Calculated properties

InSeO3F (P21/m)
functional: PBEsol+D3(BJ)
cell volume (Z = 2): 174.3 Å³
volume per atom: 14.52 Å³

NiCr2O6 (P42/mnm)
functional: r2SCAN
cell volume (18 atoms): 165.1 Å³
volume per atom: 9.170 Å³

Ba5Nb4O15 (P-3m1)
functional: r2SCAN
cell volume: 345.6 Å³
number of atoms in the cell: 24
volume per atom: 14.40 Å³

CuMnSe2 (Pna21)
functional: r2SCAN
cell volume (Z = 4): 356.0 Å³
volume per atom: 22.25 Å³

BiSbTe3 (Cm)
functional: PET-MAD-S 1.6+D3(BJ) (machine-learned potential)
cell volume: 1020 Å³
number of atoms in the cell: 30

Ba2SnP2 (Pnma)
functional: r²SCAN+rVV10
cell volume (Z = 4): 695.8 Å³
volume per atom: 34.79 Å³

Be2F3I (Cm)
functional: r²SCAN+D3(BJ)
cell volume (Z = 2): 224.3 Å³
volume per atom: 18.69 Å³

CaZn2IrO6 (C2/c)
functional: r2SCAN
cell volume: 489.6 Å³
number of atoms in the cell: 40

Gd8O8SeS3 (P-3m1)
functional: SevenNet-l3i5 (machine-learned potential)
cell volume (Z = 1): 352.2 Å³
volume per atom: 17.61 Å³

GaB4P5 (R3m)
functional: r2SCAN
cell volume (hexagonal axes): 394.9 Å³
number of atoms in the cell: 30

Sc6TiV3Ag2 (I4mm)
functional: PBEsol
remark: not the ground state; doubtful
cell volume (24 atoms): 453.1 Å³
volume per atom: 18.88 Å³

MnFePd2 (Pmmm)
functional: PBE
remark: not the ground state
cell volume (4 atoms): 57.88 Å³